Calculated properties

According to r²SCAN+rVV10, La2CoSb3 (P4/nmm) has a cell volume V of 1988 Å³ and a number of formula units Z of 12.